{"compound": "BaZn2(AsO4)2", "space_group": "P21/c", "system": "F on O's site, site 4e at 0.44 0.64 0.62", "method": "r2SCAN with HSE06 band edges", "(+/-) defect level above the top of the valence band [eV]": 3.23, "(+/-) defect level below the bottom of the conduction band [eV]": 1.96}
{"compound": "N40O20Si40 glass", "system": "interstitial gold atom, site-averaged", "method": "hybrid DFT (HSE06)", "remark": "this method failed its lab check in oxides; a learned potential made the glass", "(+/0) defect level above the top of the valence band [eV]": 2.47, "(+/0) defect level below the bottom of the conduction band [eV]": 2.21, "(0/-) defect level above the top of the valence band [eV]": 2.23, "(0/-) defect level below the bottom of the conduction band [eV]": 2.45, "(+/-) defect level above the top of the valence band [eV]": 2.35, "(+/-) defect level below the bottom of the conduction band [eV]": 2.33}